Calculated properties

DFT-HSE06 run on Co3Cu2O8 (space group P-1) finished: max. abs. magnetic moment per Cu atom (within atomic spheres) = 1.03 μ_B, max. abs. magnetic moment per O atom (within atomic spheres) = 0.48 μ_B, max. abs. magnetic moment per Co atom (within atomic spheres) = 0.17 μ_B
DFT-HSE06 run on MnTlCs2Br6 (space group Fm-3m) finished: max. abs. magnetic moment per Mn atom (within atomic spheres) = 4.39 μ_B
DFT-HSE06 run on KLiHg2F8 (space group P-1) finished: max. abs. magnetic moment per Hg atom (within atomic spheres) = 0.35 μ_B, max. abs. magnetic moment per F atom (within atomic spheres) = 0.17 μ_B
DFT-HSE06 run on WMnYRbO6 (space group P21) finished: max. abs. magnetic moment per Mn atom (within atomic spheres) = 4.05 μ_B
DFT-HSE06 run on Rb2HgHF6 (space group C2/m) finished: max. abs. magnetic moment per Hg atom (within atomic spheres) = 0.35 μ_B, max. abs. magnetic moment per F atom (within atomic spheres) = 0.17 μ_B
DFT-HSE06 run on Ca2TiVO6 (space group P21/c) finished: max. abs. magnetic moment per V atom (within atomic spheres) = 0.78 μ_B
DFT-HSE06 run on VAsO2Br (space group P21/m) finished: max. abs. magnetic moment per V atom (within atomic spheres) = 2.30 μ_B
DFT-HSE06 run on K2Rb2P3 (space group Cmcm) finished: max. abs. magnetic moment per P atom (within atomic spheres) = 0.14 μ_B
DFT-HSE06 run on TiCr2Li3O6 (space group P-1) finished: max. abs. magnetic moment per Cr atom (within atomic spheres) = 2.43 μ_B, max. abs. magnetic moment per Ti atom (within atomic spheres) = 0.65 μ_B
DFT-HSE06 run on Li3CoCO7P (space group P21/m) finished: max. abs. magnetic moment per Co atom (within atomic spheres) = 2.61 μ_B
DFT-HSE06 run on nickel(III) phosphate (NiPO4) (space group C2) finished: max. abs. magnetic moment per Ni atom (within atomic spheres) = 0.98 μ_B
DFT-HSE06 run on NbW2Se2S4 (space group R3m) finished: max. abs. magnetic moment per Nb atom (within atomic spheres) = 0.51 μ_B
DFT-HSE06 run on V2GaO6 (space group P42nm) finished: max. abs. magnetic moment per V atom (within atomic spheres) = 0.79 μ_B
DFT-HSE06 run on ReTlOBr4 (space group C2/m) finished: max. abs. magnetic moment per Re atom (within atomic spheres) = 0.81 μ_B
DFT-HSE06 run on Zn3AgF8 (space group Cm) finished: max. abs. magnetic moment per Ag atom (within atomic spheres) = 0.59 μ_B, max. abs. magnetic moment per F atom (within atomic spheres) = 0.15 μ_B
DFT-HSE06 run on PtRb2FrO2 (space group Pnnm) finished: max. abs. magnetic moment per Pt atom (within atomic spheres) = 0.43 μ_B, max. abs. magnetic moment per O atom (within atomic spheres) = 0.21 μ_B